First-principles data

IrGe/InGaP2(001) contact | r2SCAN with HSE06 band edges (remark: this method failed a lab check: a barrier's change between two contacts on one III–V crystal; this method failed a lab check: a barrier's change between two nitrides or other such compounds on Si or Ge) | electron barrier 0.919 eV | hole barrier 0.815 eV
Ir2Si/6H-SiC(000-1) contact | r2SCAN with HSE06 band edges (remark: this method failed its lab check) | electron barrier 1.16 eV | hole barrier 1.75 eV
In(101) on ZrO2(210) (polar orthorhombic hafnia structure) | r2SCAN+rVV10 with HSE06 band edges | electron barrier 1.49 eV
a-Ta0.6Hf0.4O2.3/GaN | r2SCAN with hybrid band edges (remark: a learned potential made the glass; this method failed a lab check: barrier for electrons) | electron barrier 1.56 eV
LaGa2(10-12) [P6/mmm] contact on ThO2(110) [Fm-3m], fit 2 | r2SCAN+rVV10 with HSE06 band edges (remark: this method failed a lab check: a barrier's change between two metals on one substrate) | electron barrier 1.65 eV | hole barrier 4.38 eV
monolayer phosphorene supported on Cu(111) | r2SCAN+rVV10 with HSE06 band edges (remark: this method failed a lab check: a barrier's change between two contacts, against spectra) | electron barrier 0.443 eV | hole barrier 1.074 eV
a-Y0.7Al0.3O0.91N0.39/4H-SiC | r2SCAN with hybrid band edges (remark: a learned potential made the glass; this method failed a lab check: barrier for electrons) | electron barrier 0.180 eV
Sc5Si3/Si(111) contact, with interfacial N | r2SCAN with HSE06 band edges (remark: this method failed its lab check) | electron barrier 0.31 eV | hole barrier 0.80 eV